First-principles data

Sr3Ca2Bi2O2 (P-4m2) by PBEsol (remark: doubtful: the cell and its end members may not have kept one structure) → enthalpy of mixing ΔH_mix from the P4/mmm end members Sr5Bi2O2 and Ca5Bi2O2 30.55 meV/atom